DFT results

Calculations on CaAs2O6 [P-31m] (temperature: 600 K) with r²SCAN yield a frequency at which the normalised accumulated lattice thermal conductivity reaches 50% of 113 1/cm and a frequency at which the normalised accumulated lattice thermal conductivity reaches 90% of 360 1/cm.

With r²SCAN, we obtain for Sc6AsP2Se3 [C2/m] an As-site Vzz of 0.52 ×10²¹ V/m², a quadrupole asymmetry parameter for arsenic of 0.60, a modulus of the arsenic nuclear quadrupole coupling e²Qq/h of 3.92 MHz, a maximum arsenic nuclear quadrupole resonance (NQR) frequency of 2.07 MHz, a P-site Vzz of -0.13 ×10²¹ V/m² and a quadrupole asymmetry parameter for phosphorus of 0.96.

Calculations on cubic CsPbBr3(100) covered by B1 MgO(100) with r2SCAN+rVV10 yield a work of separation W_sep of 0.393 J/m², a shortest distance across the interface of 2.99 Å and a potential step due to the interface dipole of 0.183 eV.

Calculations on InNi2Zr2Sb [I-42d] with r²SCAN yield a highest LO frequency of the IR-active modes of 253 1/cm.

With r²SCAN, we obtain for ordered Ba1.5Ca0.5Si [Ibam] (temperature: 600 K) a median phonon MFP for thermal transport of 3.3 nm, a median vg of heat-carrying phonons of 1.6 km s⁻¹ and a median τph (heat carriers) of 2.9 ps.

Calculations on NiPdPt [Cmcm] with r²SCAN yield a magnetic moment per atom of 0.56 μ_B/atom.

Calculations on Nb3SeO8 [C2/m] with HSE06+D3(BJ) yield a formation energy of -1.71 eV atom⁻¹.

Calculations on the point defect Bi_Sn (4-fold site) in Sn3GaZn4Sr2 [P-4m2] (on 1 of 12 sublattice sites) with HSE06 yield an electronic DOS in a window of about ±0.4 eV centered on the Fermi energy of 0.199 states/eV per atom.

With r2SCAN, without spin-orbit coupling, at 300 K, we obtain for BeZn3Se4 [I-42m] a DOS effective mass of electrons mde of 0.16 m_e and a density of states effective mass of holes mdh of 1.51 m_e.

With r²SCAN, we obtain for BaSrCa2Au [P4/mmm] a light transmittance τv of a 10 nm layer of 56 %, a hyperbolic bandwidth of 0.00 eV and an interband ε2 averaged over 800–2500 nm of 29.

Calculations on Y3Ir2Si4 [C2/m] with r²SCAN yield a stiffness matrix element C44 of 64.0 GPa, a stiffness matrix element C55 of 60.5 GPa, a stiffness matrix element C66 of 98.2 GPa, a stiffness matrix element C15 of 15.7 GPa, a stiffness matrix element C25 of 0.6 GPa and a stiffness matrix element C35 of -33.4 GPa.

With r²SCAN, we obtain for Zn7La2Ge [P-4m2] a hyperbolic bandwidth of 0.00 eV and an interband ε2 averaged over 800–2500 nm of 35.

With r²SCAN, we obtain for RuRhIn2Ni4O12 [R3] a maximum atomic magnetic moment μ_max of 1.51 Bohr magnetons and a ferromagnetic stabilization energy relative to the lowest competing magnetic order of -66 meV per magnetic atom.

With HSE06, we obtain for K3O3N (110) [I4cm] (top layer K, then K2O2, from the bulk band edges) a surface electron affinity of 1.72 eV.

With r²SCAN, we obtain for Cr3MoV2 [Cmmm] a nearest-neighbour V–Cr distance of 2.53 Å and a nearest-neighbour Mo–Cr distance of 2.57 Å.

Calculations on a 2D sheet of SrGe2As2 [R-3m] (1L) with rev-vdW-DF2 yield an energy of cleavage of 0.76 J/m².

With HSE06, we obtain for V3Ca7N9 [P21/m] a calculated direct band gap of 1.23 eV and a calculated fundamental gap including spin–orbit effects of 1.23 eV.

Calculations on Ba4KCsO5 [P2/m] with HSE06 yield a calculated direct band gap of 2.16 eV and a calculated fundamental gap including spin–orbit effects of 2.12 eV.

Calculations on a random solid solution of La0.267Sn0.733Te [Fm-3m] with r2SCAN+rVV10 (remark: The cell didn't keep the structure that is given, since its atoms moved up to 1.9 Å from their sites, so its values are those of a distorted form) yield a formation energy of -0.68 eV atom⁻¹.

With r²SCAN, we obtain for AlCo8Nb3 [P3m1] a dNN(Co–Co) of 2.33 Å, a nearest-neighbour Co–Al distance of 2.74 Å and a nearest-neighbour Nb–Co distance of 2.78 Å.

With MACE-MPA-0 (machine-learned potential), we obtain for SnLaAl [P4/nmm] a bulk modulus B0 of 54 GPa.

With r²SCAN, we obtain for In4ZnCdO8 [R3m] a formation energy of -1.69 eV atom⁻¹.

Calculations on AuRb3Ge4 [Pmmn] with r²SCAN yield a highest LO frequency of the IR-active modes of 264 1/cm.

With r²SCAN, we obtain for Sn2Ag2Sr [I4/mmm] a D_calc of 7.00 g cm⁻³.